Calculated properties

Crystal, Space group, Method, Relative increase in electrical resistivity with temperature at 300 K [% per K], Electrical resistivity at 77 K [μΩ cm], Resistivity of a 8 nm nanowire along the most favorable of the three axes at 300 K [μΩ cm], Electronic mean free path λ at T = 300 K weighted by contribution to the current [nm], τ_Drude (300 K) [fs], Electron thermal conductivity k_e at 300 K (WF law) [W/m-K]
epsilon-ZrH2, I4/mmm, DFT (r2SCAN), 0.40, 2.5, 37, 14, 23, 48